Computed values

| crystal | theory | remark | result |
|---|---|---|---|
| monoclinic GdNbO$_4$(110) grown on tetragonal CuGaS$_2$(101) | r2SCAN+rVV10 | - | work of separation 1.13 J/m²; shortest distance across 1.91 Å; interface dipole -2.12 eV |
| Fm-3m NaBr(100) on Pnma CuSbS2(001) | r2SCAN+rVV10 | - | work of separation 0.257 J/m²; shortest distance across 2.80 Å; interface dipole -0.417 eV |
| In(101)/Li-terminated LiAlO$_2$(101) stack | r2SCAN+rVV10 | this method failed a lab check: a work of adhesion's change between two substrates | work of separation 0.54 J/m²; work of adhesion (at most twice the metal's surface energy) 0.54 J/m²; contact angle 87 degrees |
| cubic LaRu$_2$(111) grown on cubic Laves phase HfMo$_2$(111) | r2SCAN+rVV10 | - | work of separation 4.87 J/m²; shortest distance across 2.62 Å; contact potential -0.285 eV |